Computed values

[GGA-PBE] Ni3Cu2Al5 (P4/mmm): cell volume V (10 atoms) = 125.7 Å³
[r²SCAN] cubic Ni₃Si (#221): cell volume V (Z = 1) = 41.60 Å³
[PET-MAD-S 1.6 (machine-learned potential)] orthorhombic Mo₂Si₃C₅ (#44): cell volume V = 226.9 Å³, number of atoms in the cell = 20
[PET-OMAD-S (machine-learned potential)] tetragonal TiH₂: cell volume V = 41.74 Å³, number of atoms in the cell = 6, volume per atom = 6.957 Å³